Computed values

compound, symmetry, theory, remark, result
RhV8, "I4/mmm, No. 139", DFT-r2SCAN, the magnetic order is undecided, magnetic moment per formula unit 0.00 μB
Fe6OF11, "Amm2, No. 38", DFT-r2SCAN, -, magnetic moment 0.43 μB per formula unit
MoCrHg2F6, "I4/mmm, No. 139", DFT-PBE, -, net magnetic moment 0.00 μB/formula unit
Co4ThYB4, "P4/mmm, No. 123", DFT-r2SCAN, -, total magnetic moment per formula unit 0.00 μB
CoSnO3, R3c, DFT-r2SCAN, -, magnetic moment per formula unit 0.00 μB
K3W4O13, I4/mmm, DFT-r2SCAN, -, magnetic moment 0.00 μB per formula unit
NpK3Cl6, "P2_1/c, No. 14", r2SCAN+rVV10, -, magnetic moment per formula unit 4.0 μB
Ni3Mo4Si5, "Amm2, No. 38", DFT-r2SCAN, -, net moment per formula unit 0.00 μB